With DFT (LDA), we obtain for Al1 As1 Cd1 S1 (space group No. 160) a cell volume (hexagonal axes, Z = 3) of 274.0 Å³ and a volume per atom of 22.83 Å³.
Calculations on Ag1 Cl6 K3 Mg1 (space group No. 166) with r2SCAN+rVV10 yield a unit-cell volume (hexagonal axes) of 928.6 Å³ and a number of formula units Z of 3.
Calculations on O16 P5 V2 (space group No. 13) with DFT-r2SCAN yield a unit-cell volume of 636.6 Å³ and a number of atoms in the cell of 46.
Calculations on O3 Sc1 V1 (space group No. 62) with DFT-HSE06 yield a volume of the conventional unit cell (Z = 4) of 204.1 Å³.
With DFT-HSE06, we obtain for Mg3 O4 Zn1 (space group No. 31) a unit cell volume (16 atoms) of 189.3 Å³.
Calculations on Ag2 In1 (space group No. 59) with DFT-PBEsol yield a volume of the conventional unit cell (6 atoms) of 110.8 Å³.
Calculations on lead metagermanate (space group No. 221) with DFT-PBE yield a unit-cell volume (5 atoms) of 59.04 Å³ and a volume per atom of 11.81 Å³.
Calculations on Mg1 O6 Sn1 Sr1 Zr1 (space group No. 82) with DFT-r2SCAN yield a conventional cell volume (Z = 2) of 254.0 Å³.
Calculations on Ge2 Ta1 Ti2 (space group No. 127) with DFT-r2SCAN yield a cell volume V (Z = 2) of 160.1 Å³.
Calculations on Ga1 Mn2 O6 Sb1 (space group No. 146) with r2SCAN+U yield a conventional cell volume (hexagonal axes, 30 atoms) of 339.9 Å³.
With PET-OMAD-S (machine-learned potential), we obtain for Ag1 Pt5 Zn6 (space group No. 65) a cell volume (Z = 2) of 338.6 Å³.
With DFT (LDA), we obtain for O2 Sb1 Y2 (space group No. 139) a unit cell volume of 184.7 Å³ and a number of formula units Z of 2.
Calculations on K1 Np1 Rb2 S4 (space group No. 10) with r2SCAN+rVV10 yield a unit cell volume (8 atoms) of 236.6 Å³ and a volume per atom of 29.58 Å³.
With SevenNet-l3i5 (machine-learned potential), we obtain for Bi2 Cs2 Mg1 Sr1 (space group No. 115) a volume of the conventional unit cell of 269.5 Å³ and a number of formula units Z of 1.
With DFT-r2SCAN, we obtain for C1 Se2 Te1 Y4 (space group No. 10) a cell volume V of 189.6 Å³, a number of atoms in the cell of 8 and a volume per atom of 23.70 Å³.
Calculations on Li1 O4 Rb7 (space group No. 215) with DFT-HSE06 yield a cell volume V of 290.5 Å³, a number of atoms in the cell of 12 and a volume per atom of 24.21 Å³.
With DFT-r2SCAN, we obtain for La1 Rh1 Si2 (space group No. 166) a cell volume (hexagonal axes, 12 atoms) of 232.6 Å³.
Calculations on H6 Mg2 Pb1 (space group No. 123) with LAK yield a unit-cell volume (Z = 1) of 116.0 Å³.
With DFT-PBE, we obtain for Al1 B3 N2 P2 (space group No. 156) a unit cell volume of 83.04 Å³ and a number of atoms in the cell of 8.
With BEEF-vdW, we obtain for Fe1 O6 V3 (space group No. 146) a unit-cell volume (hexagonal axes) of 306.2 Å³, a number of formula units Z of 3 and a volume per atom of 10.21 Å³.
Calculations on C1 Ca2 O6 Si1 (space group No. 155) with PBE+D3 yield a unit cell volume (hexagonal axes, 30 atoms) of 398.6 Å³.
With PET-OMat-S+D3(BJ) (machine-learned potential), we obtain for H4 Pt1 Sr1 (space group No. 71) a unit cell volume of 141.9 Å³, a number of atoms in the cell of 12 and a volume per atom of 11.83 Å³.
Calculations on Ag1 Bi1 In6 (space group No. 123) with DFT-PBEsol yield a unit-cell volume of 199.7 Å³ and a number of atoms in the cell of 8.
Calculations on Ba1 O6 Ti1 Y2 (space group No. 12) with DFT-r2SCAN yield a volume of the conventional unit cell (160 atoms) of 2174 Å³ and a volume per atom of 13.59 Å³.
With r2SCAN+rVV10, we obtain for AlGaAsP (space group Pmm2) a unit cell volume of 171.1 Å³, a number of formula units Z of 2 and a volume per atom of 21.39 Å³.
With PET-OMat-S (machine-learned potential), we obtain for calcium metastannate (space group No. 74) a volume of the conventional unit cell (Z = 4) of 260.4 Å³ and a volume per atom of 13.02 Å³.
With DFT-r2SCAN, we obtain for Pt2 Si1 U1 (space group No. 63) a conventional cell volume of 284.8 Å³, a number of atoms in the cell of 16 and a volume per atom of 17.80 Å³.
With r2SCAN+rVV10, we obtain for Sr7Pb2Ta2N6 (space group C2) a conventional cell volume of 798.0 Å³ and a number of atoms in the cell of 34.
With HSEsol, we obtain for Ca2 P2 Sr1 (space group No. 164) a unit cell volume (Z = 1) of 139.4 Å³.
Calculations on H4 Mg1 Sr1 (space group No. 36) with optB86b-vdW yield a volume of the unit cell of 295.0 Å³ and a number of atoms in the cell of 24.
With HSEsol, we obtain for Al1 As3 In2 (space group No. 119) a unit cell volume (Z = 2) of 309.5 Å³ and a volume per atom of 25.79 Å³.
Calculations on Ga6 Nb1 Zr1 (space group No. 123) with DFT-r2SCAN yield a cell volume V of 131.2 Å³ and a number of formula units Z of 1.